DFT results

| Crystal | Symmetry | Case | observed | Method | Remark | Result |
|---|---|---|---|---|---|---|
| amorphous Fe–Ga–P (69 at.% Fe, 19 at.% Ga and 12 at.% P) | - | - | - | r²SCAN | a learned potential made the glass | density 7.385 g/cm³; mean coordination 12.0; mean bond length 2.588 Å; formation energy -0.0720 eV/atom |
| HgO | #160 | - | HgO (montroydite, Pnma): density = 11.23 g/cm³ (298 K) | r²SCAN | - | density 10.23 g/cm³; mean distance to the nearest neighbour 2.232 Å; lattice constant a 3.808 Å; lattice constant c 25.19 Å; mean distance from the Hg site to its 4 nearest neighbours 2.278 Å |
| La₂Co₂S₅ | #62 | - | - | r²SCAN+rVV10 | - | density 4.83 g/cm³; energy above competing phases 54 meV/atom; cohesive energy 5.33 eV/atom |
| Ag₂Zn₃O₄ | #156 | - | - | r²SCAN | - | density 6.68 g/cm³; energy above competing phases 97 meV/atom; cohesive energy 3.43 eV/atom; states at Fermi level 0.28 per eV per atom |
| Ca₂TcO₄ | #139 | - | - | r²SCAN | - | density 4.555 g/cm³; mean distance to the nearest neighbour 2.040 Å; lattice constant a 3.788 Å; lattice constant c 12.30 Å; mean distance from the Ca site to its 9 nearest neighbours 2.619 Å |
| CsCdAl₂As₃ | #40 | - | - | r²SCAN | - | density 4.61 g/cm³; energy above competing phases 22 meV/atom; cohesive energy 3.08 eV/atom |
| amorphous Si66Mg34 oxynitride with 21% N | - | - | - | r²SCAN+rVV10 | a learned potential made the glass | density 2.781 g/cm³; Young's modulus 112.551 GPa; mean coordination of the cations 4.245; mean bond length 1.807 Å; formation energy -2.542 eV/atom |
| W12Mo13N36 | P3 | no spin | - | r²SCAN | - | density 10.02 g/cm³; cohesive energy 6.13 eV/atom; states at Fermi level 0.043 per eV per atom |
| Ba₂BiHfO₆ | #87 | - | - | r²SCAN | - | density 8.07 g/cm³ |
| LaRh2Si2 | I4/mmm | - | - | r²SCAN | - | density 7.55 g/cm³; energy above competing phases -61 meV/atom; cohesive energy 5.96 eV/atom; states at Fermi level 0.50 per eV per atom |
| Ba₈Pt₃P | #166 | - | - | r²SCAN+rVV10 | - | density 5.18 g/cm³; energy above competing phases 45 meV/atom; states at Fermi level 0.53 per eV per atom |
| LaY₂Mg₂ | #63 | - | - | r²SCAN | - | density 4.00 g/cm³ |